DFT results

Q: What does r2SCAN+rVV10 give for AgCdInS3 (silver cadmium indium sulfide) [Cm, monoclinic]?
A: The bulk modulus K is 62 GPa.

Q: What does PBEsol give for RbK2LaCl6 [R3]?
A: The bulk modulus K is 15 GPa.

Q: What does SevenNet-l3i5 (machine-learned potential) give for CrNi3Se2S2 [Cmm2, orthorhombic]?
A: The bulk modulus K is 36 GPa.

Task: estimate the r2SCAN result for V5W5Si6 (vanadium tungsten silicide) [Amm2, orthorhombic].
Answer: bulk modulus K 248 GPa